Computed values

DFT-r2SCAN run on Nb2 W1 (I4/mmm, No. 139) finished: mean Bader atomic volume of niobium = 15.9 Å³, mean Bader atomic volume of tungsten = 19.8 Å³
r²SCAN+rVV10 run on NaCaHgBi (F-43m) finished: me* = 0.17 m_0